Calculated properties

AMSET without the carriers' screening of phonons (r2SCAN's bands fitted to HSE06's, with spin-orbit coupling) run on MgIn2SnAs4 (I-42m) finished: relative contribution of polar optical phonons to hole scattering in the pure crystal at 900 K = 87 %, p-type power factor anisotropy at 900 K (AMSET, best-axis peak over worst-axis value at the same doping) = 1.0, peak thermoelectric power factor (PF) for holes along the most favorable axis calculated with AMSET at 900 K = 37.7 μW/(cm K²), p-type conductivity at p = 10¹⁹ cm⁻³ and 900 K (AMSET) = 46 S/cm, AMSET-calculated mobility at 900 K for a hole concentration of 10¹⁹ cm⁻³ = 29 cm² V⁻¹ s⁻¹